DFT results

## CdGeAsP (Cc), 600 K
r2SCAN results
ω at 50% κ_ph accumulation: 33 1/cm
ω at 90% κ_ph accumulation: 89 1/cm

## Al2BaAs2 (P2_1/c)
r2SCAN + SOC results
remark: The undoped crystal's own electrons and holes change the coefficient by 10 μV/K or more up to 10¹⁸ per cm³ at 900 K, and the second set's often at heavier doping and lower temperature too. Those values hang on the gap, and on giving electrons and holes the same relaxation time. r2SCAN usually makes a gap too narrow. HSE06 gives these bands a gap of 1.51 eV
undoped conductivity σ divided by scattering time τ at 600 K: 3.7e-05 ×10¹⁸ per Ω m s
undoped conductivity σ divided by scattering time τ at 900 K: 0.0041 ×10¹⁸ per Ω m s

## PtSnSe (P213), at 600 K
r2SCAN results
lattice thermal conductivity (k_L): 4.9 W m-1 K-1
monoisotopic lattice thermal conductivity: 4.9 W m-1 K-1
phonon thermal conductivity for a grain size of 100 nm: 3.0 W m-1 K-1
thermal diffusivity due to phonons: 2.5 mm²/s
ρc_v: 1.95 MJ/(m³ K)
mode-heat-capacity-weighted average anharmonic linewidth as a percentage of frequency: 1.0

## Y4Mg3Ru2 (P2/m)
r2SCAN results
electric field gradient (EFG) V_zz at ruthenium nuclei: -6.90 ×10²¹ V/m²
(V_xx − V_yy)/V_zz at the Ru site: 0.58
absolute value of the nuclear quadrupole coupling constant of ruthenium: 76.8 MHz
highest nuclear quadrupole resonance frequency of ruthenium: 21.8 MHz

## PrB6 (Pm-3m)
r2SCAN results
Pr 5d partial density of states at the Fermi level per eV per Pr atom: 0.34
B 2p partial density of states at the Fermi level per eV per B atom: 0.056

## PbSnRh10 (C2/m)
PET-OMAD-S (machine-learned potential) results
atomic volume: 15 Å3/atom

## SnMg3SrN4 (Cm)
WC results
remark: doubtful
direction-averaged hole mass m_h (harmonic mean): 1.113 mₑ

## diamond(110)/PdCoO2 interface
r2SCAN with HSE06 band edges results
remark: this method failed its lab check
n-SBH: 3.46 eV
p-SBH: 1.84 eV

## ScSbTe3 (Pnma), V_Te defect, Wyckoff site 4c, atomic coordinates 0.29, 0.25, 0.21
r2SCAN+rVV10 with HSE06 band edges results
remark: further charges may be stable
zero-phonon line for electron capture in charge state 0: 0.61 eV
Franck–Condon shift for electron capture at charge 0: 0.24 eV
average vibrational quantum for electron capture by a centre of charge 0: 12 meV
lower bound on the electron–phonon coupling strength (Huang–Rhys S) for electron capture at defect charge 0: 20.0
classical NMP barrier (e⁻ capture, initial charge state 0): 0.15 eV
PL band maximum ħω_max for radiative capture of a CBM electron in charge state 0: 0.37 eV

## Cd5Hg5GdLiTe6Se6 (P1)
HSE06 results
calculated E_g: 0.8 eV

## P-3m1 CaCd2As2(0001) on F-43m AgI(111)B
r2SCAN+rVV10 with HSE06 band edges results
hole barrier from the film into the substrate: 1.56 eV
electron barrier from the substrate into the film: 0.185 eV

## HgTlAsS3 (Cmce)
r2SCAN+rVV10 results
energy separation between the two highest valence bands: 0.00 eV

## MoW4V3 (P4/mmm)
r2SCAN results
reflectivity for light of wavelength 450 nm: 55 %
reflectivity for light of wavelength 550 nm: 56 %
reflectivity for light of wavelength 633 nm: 58 %
reflectivity for light of wavelength 650 nm: 59 %

## SrB4S7 (Pmn2_1), 300 K
r2SCAN results
size of cubic forces relative to harmonic forces in per cent for classical thermal motion: 13
four-phonon percentage of the total scattering rate of heat-carrying phonons: 7
coherence contribution to lattice thermal conductivity in percent: 6

## Bi2GaPd8 (C2/m)
r2SCAN results
Bi 6s orbital occupancy per atom: 1.7
occupied Bi 6s band centre relative to E_F: -11.28 eV
Bi 6p orbital occupancy per atom: 3.0
occupied Bi 6p band centre relative to E_F: -4.00 eV

## β-SbO2 (C2/c), N_O defect, frac. coords [0.09, 0.09, 0.97], Wyckoff symbol 8f
r2SCAN with HSE06 band edges results
N_unpaired (q = 0): 1
N_unpaired (q = -1): 0.00

## Rh6LaGeSi3 (P-6m2)
r2SCAN results
remark: metallic, and in good metals electrons carry most of the heat
B/G ratio: 2.29
longitudinal elastic wave velocity (v_l): 5.93 km/s
transverse wave speed c_T: 3.12 km/s
average sound velocity: 3.48 km/s
Debye temperature (Θ_D): 420 K
minimum phonon thermal conductivity: 1.1 W m-1 K-1

## RhCuLi2O4 (P2/m)
r2SCAN results
spin polarization of the density of states at the Fermi level: 100 %

## Co4Cu3TlO12 (Im-3)
r2SCAN+U results
remark: One compound that might be among its lowest competing phases, Cu5Co19O32 (structure by analogy, space group R3m, with 56 atoms in its primitive cell), went uncalculated, so the energy above the hull may be too low
E_hull: 51 meV/atom

## Ir12FeCr3 (P4/mmm)
r2SCAN + SOC results
μ_orb of Fe (spins ∥ c): 0.094 Bohr magnetons

## ordered HgGeAs1.5P0.5 (C2), 300 K
r2SCAN+rVV10 results
remark: metallic, and in good metals electrons carry most of the heat; the lattice part leaves out scattering by electrons, so may be too high
lattice thermal conductivity κ_L of an individual 100 nm crystallite along the a axis: 0.84 W m-1 K-1
lattice thermal conductivity along the b axis within a single 100 nm grain: 0.89 W m-1 K-1
intragranular κ_lat along the c axis (grain size 100 nm): 0.90 W m-1 K-1

## orthorhombic CaTiO3 (Pnma), interstitial H, in the growth that favours it most
r2SCAN with HSE06 band edges results
remark: By its imaginary polar vibration the perfect crystal would distort at 0 K, and these numbers are for the undistorted form
formation energy with the Fermi level at midgap: 0.19 eV

## AgCu3 (C2/m)
r2SCAN results
reflectivity for light of wavelength 450 nm: 57 %
reflectivity for light of wavelength 550 nm: 67 %
reflectivity for light of wavelength 633 nm: 76 %
reflectivity for light of wavelength 650 nm: 78 %

## MgHg3Te4 (I-42m), electrons
HSE06 + SOC results
thermopower at 600 K for a doping level of 1e+18 cm⁻³: -232 uV/K
thermopower at 600 K for a doping level of 1e+19 cm⁻³: -92 uV/K